DFT results

Cs2 F7 Pa1 [C2/c, No. 15], mobile holes (h⁺) by HSE06 + SOC (remark: The holes are so heavy that they may hop rather than move in bands, which the calculation assumes) => peak thermoelectric power factor per relaxation time at 300 K 1.8 ×10¹⁰ W/(m K² s), peak thermoelectric power factor per relaxation time at 600 K 1.3 ×10¹⁰ W/(m K² s), peak thermoelectric power factor per relaxation time at 900 K 1.3 ×10¹⁰ W/(m K² s)
Ba₃P₄O₁₃ (barium tetraphosphate) [P1̄, No. 2], mobile holes (h⁺) by HSE06 + SOC (remark: The holes are so heavy that they may hop rather than move in bands, which the calculation assumes) => peak thermoelectric power factor per relaxation time at 300 K 2.7 ×10¹⁰ W/(m K² s)